Computed values

Formula  Symmetry  Functional  Result
La2B4O9  P-1  r2SCAN+rVV10  cell volume (Z = 2) 306.3 Å³
UPt2Si2  P4/nmm  r²SCAN  cell volume 175.2 Å³; number of formula units Z 2
KSrPmCl6  P-31c  r2SCAN+rVV10  cell volume (Z = 2) 587.3 Å³
Chevrel-phase MgMo3Se4  P-1  r²SCAN  cell volume 327.2 Å³; number of formula units Z 2
Ba3La3AlGa2Si3  C2  r²SCAN  cell volume (Z = 2) 732.4 Å³; volume per atom 30.52 Å³
Mo3TaV4  P4/mmm  SCAN  cell volume 115.7 Å³; number of formula units Z 1
C3Si4Sn3  Cm  r²SCAN  cell volume (Z = 2) 328.9 Å³
YFe2Si2  I4/mmm  SevenNet-0 (machine-learned potential)  cell volume 150.0 Å³; number of atoms in the cell 10; volume per atom 15.00 Å³
Cu2MnO4  Pmmn  r²SCAN  cell volume (Z = 2) 147.8 Å³; volume per atom 10.56 Å³
O3RaV  P6_3/mmc  r2SCAN+U  cell volume (10 atoms) 145.4 Å³
orthorhombic CsPbBr3  Pnma  PET-OMat-S (machine-learned potential)  cell volume (20 atoms) 810.3 Å³
A15 IrTi3  -  LDA  cell volume 118.7 Å³; number of atoms in the cell 8
Cs2PdSe2  Immm  r²SCAN  cell volume 326.8 Å³; number of formula units Z 2
GaLaSe4Y4  Cm  PBEsol  cell volume (20 atoms) 487.7 Å³; volume per atom 24.39 Å³
Ba2O6PbTi  Fm-3m  PET-OMat-S (machine-learned potential)  cell volume (40 atoms) 586.9 Å³
B4WY  P6/mmm  r²SCAN  cell volume (Z = 1) 60.18 Å³